Calculated properties

compound  symmetry  theory  result
CaScPd2As2  P-3m1, #164  PET-OMat-S (machine-learned potential)  conventional cell volume 117.0 Å³; number of formula units Z 1
Pb4V3O10  I4/mmm, #139  r2SCAN  conventional cell volume (Z = 2) 424.8 Å³
LaCuS2  P63/mmc, #194  AM05  conventional cell volume 231.9 Å³; number of formula units Z 2
TaCoSi2  Cmcm, #63  r2SCAN  conventional cell volume (48 atoms) 613.0 Å³
LiNi2ScO4  Cmmm  r²SCAN+U  conventional cell volume (Z = 2) 151.5 Å³
Ti2NbPt  P42/mmc, #131  r2SCAN  conventional cell volume 131.1 Å³; number of formula units Z 2
YGa  Cmcm, #63  r2SCAN  conventional cell volume 191.2 Å³; number of atoms in the cell 8
MoZn8  I4/mmm  PBEsol  conventional cell volume 249.5 Å³; number of formula units Z 2